Computed values

A neutral Ca vacancy (site 2 of 3) in SrCa3Au4 (space group P4/mmm) (32-atom cell, from the pure elements) was studied in PBEsol, where its energy of formation equals 1.75 eV.
A neutral calcium interstitial (Ca_i) in Ca2H3Br (space group P-3m1) (54-atom cell, from the pure elements) was studied in MACE-MPA-0 (machine-learned potential), where its energy of formation equals 3.06 eV.